Calculations on the XPS Sn 3d signal of chalcopyrite CdSnP₂ [No. 122] (reference: white tin, in space group 141) with r2SCAN yield a binding energy relative to the valence band maximum of 485.55 eV, a shift in binding energy of 0.65 eV, an initial-state term of the binding energy shift ΔE_B of -0.02 eV and a relaxation contribution to the binding energy shift of 0.67 eV.

Calculations on the XPS O 1s signal of orthorhombic Ag2 O4 Se1 [No. 70] (reference: IrO2, in space group 136) with r2SCAN yield a binding energy relative to the valence band maximum of 530.18 eV, a shift in binding energy of 0.18 eV, an initial-state term of the binding energy shift ΔE_B of -1.38 eV and a relaxation contribution to the binding energy shift of 1.56 eV.

Calculations on the XPS C 1s signal of orthorhombic B2 C2 Mg1 [No. 64] (reference: graphite, in space group 194) with r2SCAN yield a binding energy relative to the valence band maximum of 281.76 eV, a shift in binding energy of -2.64 eV, an initial-state term of the binding energy shift ΔE_B of -2.42 eV and a relaxation contribution to the binding energy shift of -0.22 eV.

Calculations on the Si 2p3/2 core level of Ag2ZnSiO4 [Pc] with HSE06 yield a binding energy relative to the valence band maximum of 98.80 eV.

Calculations on the XPS P 2p signal of tetragonal P1 S4 Y1 [No. 142] (reference: CoP, in space group 62) with r2SCAN yield a binding energy relative to the valence band maximum of 130.73 eV, a shift in binding energy of 1.23 eV, an initial-state term of the binding energy shift ΔE_B of 0.05 eV and a relaxation contribution to the binding energy shift of 1.17 eV.

Calculations on the XPS O 1s signal of pseudobrookite MgTi₂O₅ with HSE06 yield a binding energy relative to the valence band maximum of 526.29 eV.

Calculations on the XPS O 1s signal of O1 Zn1 with HSE06 yield a binding energy relative to the valence band maximum of 527.37 eV.

Calculations on the XPS Ta 4f signal of orthorhombic Ca3 N3 Ta1 [No. 63] (reference: tantalum, in space group 229) with r2SCAN yield a binding energy relative to the valence band maximum of 22.62 eV, a shift in binding energy of 1.02 eV, an initial-state term of the binding energy shift ΔE_B of -0.14 eV and a relaxation contribution to the binding energy shift of 1.16 eV.

Calculations on the XPS N 1s signal of rhombohedral B9 Mg1 N1 [No. 166] (reference: TiN, in space group 225) with r2SCAN yield a binding energy relative to the valence band maximum of 396.89 eV, a shift in binding energy of -0.28 eV, an initial-state term of the binding energy shift ΔE_B of -1.80 eV and a relaxation contribution to the binding energy shift of 1.52 eV.

Calculations on the XPS P 2p signal of rhombohedral In4 P4 S1 Zn1 [No. 160] (reference: CoP, in space group 62) with r2SCAN yield a binding energy relative to the valence band maximum of 127.74 eV, a shift in binding energy of -1.76 eV, an initial-state term of the binding energy shift ΔE_B of -2.14 eV and a relaxation contribution to the binding energy shift of 0.38 eV.